* SrCl2·2H2O (space group C2/c), (100) surface, ending in H over Cl: r²SCAN+rVV10 cleavage energy per unit area 39.0 meV/Å^2, E − E_VBM of occupied surface states 0.12 eV, energy of the lowest unoccupied surface state below the CBM 0.35 eV, tensile surface stress τ averaged over in-plane directions 0.4 N/m
* Nb2SiTe4 (space group P21/c), (001) surface, ending in 2 Te over Nb2Si: r²SCAN+rVV10 cleavage energy per unit area 21.9 meV/Å^2, tensile surface stress τ averaged over in-plane directions 0.1 N/m
* monoclinic As2Se3 (space group P21/c), (010) surface, ending in Se over Se and As: r²SCAN+rVV10 cleavage energy per unit area 22.6 meV/Å^2, tensile surface stress τ averaged over in-plane directions 0.0 N/m